Simulation summary

| compound | space group | method | unit-cell volume [Å³] | number of formula units Z |
|---|---|---|---|---|
| Ti2TaNbGe2 | P-4m2, #115 | revTPSS | 101.1 | 1 |